| Crystal | Case | Functional | Charge-state transition level (3+/2+) referenced to the VBM [eV] | Charge-state transition level (3+/2+) under the CBM [eV] | Charge-state transition level (2+/+) referenced to the VBM [eV] | Charge-state transition level (2+/+) under the CBM [eV] | Charge-state transition level (+/0) referenced to the VBM [eV] | Charge-state transition level (+/0) under the CBM [eV] |
|---|---|---|---|---|---|---|---|---|
| AlN (aluminum nitride) | interstitial cobalt atom (Co_i) | HSE06 | 0.10 | 5.50 | 1.41 | 4.19 | 4.37 | 1.23 |